Calculated properties

formula & symmetry & case & method & [100] ideal tensile strength [GPa] & strain at ultimate tensile strength (UTS) [%] \\
\hline
NaWO3 & Pm-3m & along: 1 0 0 & r2SCAN & 35.7 & 20 \\